1. hexagonal PdHfAs (P6̄2m): DFT-r2SCAN unscreened free-carrier plasma energy ħω_p 2.73 eV, unscreened plasma energy (minimum over polarisation directions) 2.48 eV, energy of the lowest plasmon mode 18.99 eV, percentage of solar radiation absorbed by an opaque slab 50 %, daylight transmittance of a 10 nm film 28 %, width of the hyperbolic frequency range 0.00 eV
2. tetragonal La₅ZnS₈ (I4̄): DFT-PBEsol lowest zone-centre optic mode frequency (negative when imaginary) -39.81 cm⁻¹
3. cubic Ru₂ZrSi (Fm3̄m), -3% uniaxial strain along [001]: DFT-r2SCAN V/N 14.5 Å^3/atom
4. Ba2LaRuO6 (C2/m): DFT-r2SCAN formation energy -2.67 eV atom⁻¹
5. monoclinic Na₆H₅Cl (C2/m): DFT-r2SCAN nearest-neighbour bond length d(Na–H) 2.31 Å, nearest-neighbour bond length d(Na–Cl) 2.66 Å
6. Ca₃SnO (110) [Pm3̄m] grown on InP (110) [F4̄3m]: r2SCAN+rVV10 ideal work of separation (W_sep) 1.01 J m-2, shortest distance across the interface 2.72 Å, interface dipole barrier -2.06 eV
7. orthorhombic Si₂GeSn (Imm2): DFT-r2SCAN near-Fermi-level density of states (DOS, window half-width ≈ 0.4 eV) 0.047 states/eV per atom
8. tetragonal AgHf₂Mg (P4mm): DFT-r2SCAN (remark: metallic, and in good metals electrons carry most of the heat) ratio of bulk modulus to shear modulus 1.67, longitudinal wave velocity 3.98 km/s, vt 2.30 km/s, Debye velocity 2.55 km/s, θD 277 K, minimum phonon thermal conductivity 0.64 W/(m K)
9. tetragonal InTaTi₂ (P4/mmm): DFT-PBEsol formation energy -0.17 eV atom⁻¹
10. monoclinic Mn₂P₅O₁₅ (P2/c): r2SCAN+U V/N 12.5 Å^3/atom
11. tetragonal GaAg₂BO₄ (I4̄): DFT-r2SCAN average electron effective mass 0.33 m0
12. tetragonal Pt₅ZrSi (P4/mmm): DFT-r2SCAN electric field gradient Vzz at Zr -0.14 ×10²¹ V/m², (Vxx − Vyy)/Vzz at the Zr site 0.00, magnitude of e²qQ/h at the Zr site 0.575 MHz, highest zero-field quadrupole resonance frequency of the Zr nuclei 0.172 MHz, electric field gradient Vzz at Si 0.89 ×10²¹ V/m², (Vxx − Vyy)/Vzz at the Si site 0.00